Simulation summary

Pd2TiIn (Fm-3m) by PET-OMat (a learned potential that was trained on PBE), at its own relaxed structure and not DFT's -> volume of the unit cell 269.1 Å³, number of atoms in the cell 16
sinoite (Si2N2O) by SevenNet-l3i5+D3(BJ) (machine-learned potential) -> unit-cell volume 238.1 Å³, number of formula units Z 4, volume per atom 11.90 Å³
γ-WO3 by r2SCAN+D4 -> unit cell volume (32 atoms) 419.2 Å³
Ga2Rh3Ca (P6/mmm, no. 191) by mBEEF -> unit cell volume 101.8 Å³, number of formula units Z 1